Calculations on Rb2CuCl3F [Amm2] with r2SCAN+rVV10 yield an electron effective mass along b of 3.9 m₀ and an electron effective mass along the c axis of 29 m₀.